Calculated properties

Q: What does r2SCAN+rVV10 give for CrRbSe2 (space group No. 166)?
A: The electron density of states mass is 0.99 m_e, the effective density of conduction states at 300 K is 2.5e+19 per cm³, the distance to the next conduction band of its spin is 0.76 eV, the distance to the conduction bottom of the other spin is 0.61 eV, the hole mass is 2.0 m_e and the hole density of states mass is 2.3 m_e.

Task: estimate the rev-vdW-DF2 result for TiZr2HfTe8 (space group No. 10) (at 4 gigapascals).
Answer: calculated band gap 0.00 eV

Task: estimate the r2SCAN meta-GGA result for Zn3Rh4Ta (space group No. 123).
Answer: calculated band gap 0.00 eV

Task: estimate the r2SCAN+rVV10 with HSE06 band edges result for S substituting for P in CuP10 (space group No. 2) (2i position, fractional coordinates 0.25, 0.91, 0.55).
Answer: emission width at 300 K (hole capture at charge 0) 0.41 eV

Q: What does r2SCAN with HSE06 band edges give for Zn substituting for Sc in cubic Sc2O3 (crystallographic site 8a located at 0, 0, 0)?
A: The unpaired electrons (charge +2) is 1, the unpaired electrons (charge +1) is 0.00, the unpaired electrons (charge 0) is 1 and the unpaired electrons (charge -1) is 0.00.

Task: estimate the r2SCAN meta-GGA result for Al3Ga2O8 (space group No. 12).
Answer: plasma frequency 1.24 eV, rms Fermi velocity 1.56 ×10⁵ m/s, resistivity times mean free path 55.2 ×10⁻¹⁶ Ω m², lowest plasma frequency 0.82 eV, highest plasma frequency 1.72 eV and resistivity times mean free path along best axis 31.7 ×10⁻¹⁶ Ω m²

Q: What does r2SCAN with spin–orbit coupling give for SrGeF6 (space group No. 225)?
A: The valence split off energy is 0.033 eV, the valence spin splitting is 0.00 meV, the valence spin splitting coefficient α is 0.00 eV Å, the conduction spin splitting is 0.00 meV and the conduction spin splitting coefficient α is 0.00 eV Å.

Task: estimate the r2SCAN meta-GGA result for CrB-type ScSi.
Answer: rms displacement at 298 K (Sc, a) 0.070 Å, rms displacement at 298 K (Sc, b) 0.069 Å, rms displacement at 298 K (Sc, c) 0.074 Å, rms displacement at 298 K (Si, a) 0.072 Å, rms displacement at 298 K (Si, b) 0.074 Å and rms displacement at 298 K (Si, c) 0.068 Å

Task: estimate the r2SCAN with HSE06 band edges result for a H interstitial in W2InAgO8 (space group No. 13).
Answer: emission width at 300 K (hole capture at charge 0) 0.58 eV

Task: estimate the r2SCAN meta-GGA result for YZnGa (space group Imm2).
Answer: electrons per atom (filled shells, Y 4d) 2.3, band centre from the Fermi level (filled shells, Y 4d) -2.11 eV, electrons per atom (filled shells, Zn 3d) 9.9, band centre from the Fermi level (filled shells, Zn 3d) -7.47 eV, electrons per atom (filled shells, Ga 4s) 1.3 and band centre from the Fermi level (filled shells, Ga 4s) -6.71 eV

Task: estimate the r2SCAN meta-GGA result for WNi2Rh3 (space group Cmmm).
Answer: states at the Fermi level 0.78 per eV per atom

Q: What does r2SCAN meta-GGA give for Ga5Pd3Sr (space group No. 63)?
A: The electrons per atom (filled shells, Pd 4d) is 9.3, the band centre from the Fermi level (filled shells, Pd 4d) is -3.61 eV, the electrons per atom (filled shells, Ga 4s) is 1.1, the band centre from the Fermi level (filled shells, Ga 4s) is -6.62 eV, the electrons per atom (filled shells, Ga 4p) is 2.2 and the band centre from the Fermi level (filled shells, Ga 4p) is -3.51 eV.